Simulation summary

DFT (LDA) run on MgZrCo in Cmcm, no. 63 finished: volume of the unit cell = 211.4 Å³, number of atoms in the cell = 12